Formula & Space group & Theory & Remark & Result \\
\hline
cubic AgSr$_2$Sb & Fm-3m & WC & - & conventional cell volume (16 atoms) 479.5 Å³ \\
trigonal Nb$_2$FeSr$_3$O$_9$ & P-3m1 & DFT-r2SCAN & - & conventional cell volume (15 atoms) 192.6 Å³ \\
Li2SiO3 & Cmc21 & DFT-r2SCAN & - & cell volume (Z = 4) 234.0 Å³; volume per atom 9.751 Å³ \\
trigonal Rh$_5$Co & P-3m1 & DFT-r2SCAN & - & unit cell volume 80.22 Å³; number of atoms in the cell 6 \\
cubic Zn$_4$STe$_3$ & P-43m & PET-OMat-S (machine-learned potential) & - & unit cell volume 216.5 Å³; number of atoms in the cell 8 \\
tetragonal Mo$_5$Ti$_3$ & P4/mmm & EAM (force field) & - & unit cell volume (Z = 1) 129.2 Å³; volume per atom 16.15 Å³ \\
rhombohedral BiSb$_3$Te$_6$ & R3m & HSE06+D3 & - & unit cell volume (hexagonal axes) 924.3 Å³; number of formula units Z 3; volume per atom 30.81 Å³ \\
orthorhombic Ga$_4$Zn$_2$InMgBa$_2$ & C222 & DFT-PBEsol & - & unit cell volume 459.4 Å³; number of formula units Z 2 \\
tetragonal ZnCa$_4$O$_5$ & I4/m & rigid-ion Morse (force field) & - & unit cell volume 255.7 Å³; number of atoms in the cell 20 \\
Ga2SiTe & I-42d & DFT-r2SCAN & - & unit-cell volume (16 atoms) 412.6 Å³ \\
orthorhombic W$_6$Zr & Fmmm & GFN1-xTB (tight binding) & - & unit cell volume (Z = 4) 516.5 Å³ \\
orthorhombic IrCoTa$_2$Ge$_2$ & Cmm2 & DFT-r2SCAN & - & cell volume V (24 atoms) 417.4 Å³ \\
tetragonal Tl$_5$Sr$_4$Ba & P4/mmm & DFT-r2SCAN & - & unit cell volume (10 atoms) 351.0 Å³ \\
orthorhombic Ta$_2$CuAgS$_6$ & Cmmm & DFT-PBEsol & - & volume of the unit cell (20 atoms) 383.8 Å³ \\
zinc-blende aluminum phosphide & - & AFQMC & - & volume of the conventional unit cell (Z = 4) 163.9 Å³ \\
tetragonal CdSr$_2$BaSb$_2$O & I4mm & DFT-r2SCAN & - & unit cell volume 429.2 Å³; number of formula units Z 2; volume per atom 30.66 Å³ \\
Ta8GeTe & P4/nmm & DFT-PBE & - & unit cell volume 384.2 Å³; number of formula units Z 2; volume per atom 19.21 Å³ \\
niobium (Nb) & - & DFT-r2SCAN & - & unit cell volume (2 atoms) 36.07 Å³ \\
monoclinic Tl$_3$Ce$_3$Se$_2$STe$_3$ & Cm & DFT-r2SCAN & doubtful: the cell isn't fully relaxed & volume of the unit cell 811.5 Å³; number of formula units Z 2 \\
trigonal Pb$_2$GeSn & P3m1 & DFT-PBE & - & unit cell volume 292.7 Å³; number of formula units Z 2 \\
tetragonal PbSr$_4$S$_5$ & I4/mmm & r²SCAN+rVV10 & - & unit-cell volume (20 atoms) 540.6 Å³ \\
B2 PdBe & - & DFT-PBE & - & volume of the unit cell 22.67 Å³; number of formula units Z 1; volume per atom 11.34 Å³ \\
anhydrite-type sodium perchlorate & - & DFT-r2SCAN & - & cell volume (24 atoms) 316.6 Å³; volume per atom 13.19 Å³ \\
InAlSe2 & I4/mcm & r²SCAN+rVV10 & - & cell volume V (16 atoms) 405.6 Å³ \\